First-principles data

## Pt2 S1 Sn2 Te1 [No. 4]
r2SCAN+rVV10 results
net magnetization: 0.00 μB/atom

## chalcopyrite zinc germanium phosphide
LAK results
E_form: -0.34 eV per atom
measured: formation enthalpy = -96.7 kJ/mol

## BaSr2F6 [I4/mmm], Li on Sr's site
r2SCAN with HSE06 band edges results
remark: further charges may be stable
number of unpaired electrons (q = 0): 1
number of unpaired electrons (q = -1): 0.00

## Ag1 Cu1 Rh2 Sc4 [No. 166]
r²SCAN results
V_zz(Rh): -0.38 ×10²¹ V/m²
EFG asymmetry parameter η at the Rh site: 0.00
V_zz(Cu): 0.44 ×10²¹ V/m²
EFG asymmetry parameter η at the Cu site: 0.00
absolute value of eQV_zz/h at the copper nucleus: 2.36 MHz
maximum copper nuclear quadrupole resonance (NQR) frequency: 1.18 MHz

## Ge1 Sc2 Se4, freestanding sheet
TASK results
remark: doubtful
ionisation energy: 5.06 eV

## Sr2CrTiO6 [C2/m]
HSE06 results
calculated min. direct gap: 1.50 eV

## Pt3 Sc2 Si5 [No. 72]
r²SCAN results
reflectivity (450 nm): 49 %
reflectivity (550 nm): 49 %
reflectivity (633 nm): 51 %
reflectivity (650 nm): 51 %

## Pbcn Mo2C(010) on P42/mnm GeO2(110)
r2SCAN+rVV10 results
shortest interatomic distance across the interface: 2.02 Å

## Ba3 O9 Sc4 [No. 148], temperature: 300
Boltzmann equation in r2SCAN results
Tr(κ_L)/3 (r2SCAN, T = 300 K): 2.73 W/(m·K)
lowest directional κ_L at 300 K (r2SCAN, phonon BTE): 2.59 W/(m·K)
anisotropy factor κ_lat(max)/κ_lat(min) at T = 300 K from the BTE with the r2SCAN meta-GGA: 1.08
average frequency-normalised phonon linewidth at 300 K (Boltzmann transport, r2SCAN): 3.90 %
relative coherence contribution to the lattice thermal conductivity at 300 K (BTE, r2SCAN): 24.46 %

## Cr1 O1 Te2 Y1 [No. 12]
r²SCAN results
stiffness coefficient c11: 133 GPa
stiffness coefficient c12: 42.3 GPa
stiffness coefficient c13: 44.0 GPa
stiffness coefficient c22: 141 GPa
stiffness coefficient c23: 47.8 GPa
stiffness coefficient c33: 82.4 GPa

## YZn3As3 [Pnma]
r²SCAN results
hull distance: 56 meV/atom
cohesive energy: 3.07 eV per atom
theoretical density: 5.97 g cm⁻³

## Ag2O3 (silver(III) oxide) [No. 43], hole-type charge carriers
r2SCAN+SOC results
remark: The undoped crystal's own electrons and holes change the coefficient by 10 μV/K or more up to 10¹⁹ per cm³ at 600 K and up to 10²⁰ at 900 K, and the second set's often at heavier doping and lower temperature too. Those values, of which some even have their sign reversed, hang on the gap, and on giving electrons and holes the same relaxation time. r2SCAN usually makes a gap too narrow. HSE06 gives these bands a gap of 1.71 eV
Seebeck coefficient α for a doping density of 1e+18/cm³ at 300 K: 732 μV/K
Seebeck coefficient α for a doping density of 1e+19/cm³ at 300 K: 534 μV/K
Seebeck coefficient α for a doping density of 1e+20/cm³ at 300 K: 338 μV/K
Seebeck coefficient α for a doping density of 1e+21/cm³ at 300 K: 160 μV/K